[r²SCAN+rVV10 with HSE06 band edges] Zn2TeSe [I-42d], Te vacancy: zero-phonon line for hole capture in charge state +1 = 1.47 eV, reorganisation energy λ for hole capture by a centre of charge +1 = 0.99 eV, ⟨ħω⟩ (h⁺ capture, initial q = +1) = 13 meV, S (Huang–Rhys, lower bound) for h⁺ capture at q = +1 = 75.8, classical activation barrier to radiationless hole capture at a centre of charge +1 = 0.06 eV
[r²SCAN+rVV10] BaBS₃ [P2₁/c]: calculated direct gap Eg^dir = 3.03 eV
[r²SCAN+rVV10] Tl2TcBr4Cl2 [C2/m]: magnitude of ms(Tc) with SOC = 2.02 μ_B
[r²SCAN] CaBi(BO3)2 [R-3]: G = 48.8 GPa, Young's modulus (Y) = 127 GPa, Poisson ratio (ν) = 0.30, calculated density = 5.00 g cm⁻³, bulk modulus (K) = 99.9 GPa, universal anisotropy index A^U = 1.0